{"formula": "CaCrF5", "sg": "C2/c", "case": "(001) surface, ending in half a plane of CaF over F, from the bulk band edges", "xc": "DFT-HSE06", "surface electron affinity χ [eV]": 3.13}